DFT results

CrCuAu6 (space group P4/mmm) | r²SCAN | Cr 3d PDOS per atom integrated over occupied states: 5.0 | occupied Cr 3d band center relative to the Fermi level: -1.49 eV | Cu 3d PDOS per atom integrated over occupied states: 9.8 | occupied Cu 3d band center relative to the Fermi level: -2.31 eV | Au 5d PDOS per atom integrated over occupied states: 9.7 | occupied Au 5d band center relative to the Fermi level: -4.66 eV